{"formula": "In2AgSb (indium silver antimonide)", "sg": "No. 123", "xc": "hybrid DFT (HSE06)", "lowest optical phonon at the zone centre (negative if imaginary) [cm⁻¹]": -47.52}
{"formula": "MgTiAuAg", "sg": "F-43m", "xc": "rVV10", "lowest optical phonon at the zone centre (negative if imaginary) [cm⁻¹]": 87.41}
{"formula": "Cr4Zn2CS", "sg": "No. 164", "xc": "DFT (r2SCAN)", "remark": "not the ground state; doubtful: it relaxed to a cell whose proportions differ from the given one's by over 8%", "lowest optical phonon at the zone centre (negative if imaginary) [cm⁻¹]": 73.59}
{"formula": "EuNi2In2 intermetallic", "sg": "No. 12", "xc": "DFT (PBEsol)", "lowest optical phonon at the zone centre (negative if imaginary) [cm⁻¹]": 80.88}
{"formula": "CsRbAu2 intermetallic", "sg": "No. 123", "xc": "DFT (PBEsol)", "lowest optical phonon at the zone centre (negative if imaginary) [cm⁻¹]": 35.22}
{"formula": "Mo3SSe4Te", "sg": "No. 8", "xc": "PET-OMat-S+D3(BJ) (machine-learned potential)", "lowest optical phonon at the zone centre (negative if imaginary) [cm⁻¹]": 86.42}
{"formula": "Rh2IrSb", "sg": "I4/mmm", "xc": "DFT (r2SCAN)", "lowest optical phonon at the zone centre (negative if imaginary) [cm⁻¹]": 84.48}
{"formula": "HfPt3B (hafnium platinum boride)", "sg": "No. 221", "case": "at the lattice parameters of HfRh3B", "xc": "MACE-MPA-0 (machine-learned potential)", "lowest optical phonon at the zone centre (negative if imaginary) [cm⁻¹]": -57.02}
{"formula": "Pt2AgCu intermetallic", "sg": "No. 99", "xc": "EAM (force field)", "lowest optical phonon at the zone centre (negative if imaginary) [cm⁻¹]": 84.64}
{"formula": "ZrSiC2", "sg": "P3m1", "xc": "PET-OMAD-S (machine-learned potential)", "lowest optical phonon at the zone centre (negative if imaginary) [cm⁻¹]": 152.9}
{"formula": "TlCdRhCl6 (thallium cadmium rhodium chloride)", "sg": "No. 149", "case": "(10-10) biaxial strain, ε = -0.5%", "xc": "DFT (PBEsol)", "lowest optical phonon at the zone centre (negative if imaginary) [cm⁻¹]": 28.44}
{"formula": "GaGeTe", "sg": "C2/m", "xc": "BEEF-vdW", "remark": "doubtful: differences from other cells or methods may come from unequal k-meshes, smearings or other settings", "lowest optical phonon at the zone centre (negative if imaginary) [cm⁻¹]": 36.52}